Computed values

Compound, Space group, Method, Volume of the unit cell (Z = 4) [Å³]
ScTiPb, I4/mmm, DFT (PBE), 271.7